Computed values

According to r²SCAN with HSE06 band edges, Cl<sub>O</sub> in monoclinic YScO<sub>2</sub>(O<sub>2</sub>) [Cm] (Wyckoff 2a, (x, y, z) = (0.78, 0, 0.66), μ<sub>i</sub> fixed by the compound's decomposition products) has a defect formation energy at the valence band maximum (q = +1) of 1.62 eV, a defect formation energy at the valence band maximum (q = 0) of 4.07 eV and a defect formation energy at the valence band maximum (q = -1) of 6.16 eV. At the r²SCAN with HSE06 band edges level, Sr<sub>Mg</sub> in monoclinic SrMgB<sub>2</sub>O<sub>5</sub> [P2<sub>1</sub>/c] (growth conditions most conducive to defect formation) (remark: further charges may be stable) shows a defect formation energy at the valence band maximum (q = 0) of 1.99 eV, a defect formation energy at the valence band maximum (q = -1) of 8.12 eV and a defect formation energy at the valence band maximum (q = -2) of 14.14 eV. According to r²SCAN with HSE06 band edges, Ni on Zn's site in AgZn2AlS4 [I-42m] (in the growth that favours it most) has a defect formation energy at the valence band maximum (q = +2) of 0.58 eV, a defect formation energy at the valence band maximum (q = +1) of -0.09 eV, a defect formation energy at the valence band maximum (q = 0) of 0.36 eV, a defect formation energy at the valence band maximum (q = -1) of 2.56 eV and a defect formation energy at the valence band maximum (q = -2) of 6.27 eV. According to r²SCAN+rVV10 with HSE06 band edges, F<sub>S</sub> in rhombohedral YAuS<sub>2</sub> [R-3m] (growth conditions most conducive to defect formation) has a defect formation energy at the valence band maximum (q = +1) of 0.72 eV and a defect formation energy at the valence band maximum (q = -1) of 4.25 eV. At the r²SCAN with HSE06 band edges level, V<sub>Ba</sub> in cubic BaZn<sub>3</sub>Sn<sub>4</sub>O<sub>12</sub> [Im-3] (growth conditions most conducive to defect formation) (remark: further charges may be stable) shows a defect formation energy at the valence band maximum (q = +2) of 2.59 eV, a defect formation energy at the valence band maximum (q = 0) of 3.66 eV, a defect formation energy at the valence band maximum (q = -1) of 4.12 eV and a defect formation energy at the valence band maximum (q = -2) of 5.09 eV. At the r²SCAN with HSE06 band edges level, C on N's site in Zn3WN4 [Pmn21] (site 4b at 0.24 0.67 0.62, in equilibrium with the phases into which the crystal would decompose) (remark: further charges may be stable) shows a defect formation energy at the valence band maximum (q = 0) of 2.94 eV and a defect formation energy at the valence band maximum (q = -1) of 4.00 eV. At the r²SCAN with HSE06 band edges level, Zr on Pr's site in PrHo3S6 [P21/m] (in the growth that favours it most) (remark: further charges may be stable) shows a defect formation energy at the valence band maximum (q = +2) of -0.01 eV, a defect formation energy at the valence band maximum (q = +1) of -0.47 eV and a defect formation energy at the valence band maximum (q = 0) of 1.00 eV. According to r²SCAN+rVV10 with HSE06 band edges, F<sub>S</sub> in 1T-HfS<sub>2</sub> [P-3m1] (growth conditions most conducive to defect formation) (remark: further charges may be stable) has a defect formation energy at the valence band maximum (q = 0) of 1.10 eV.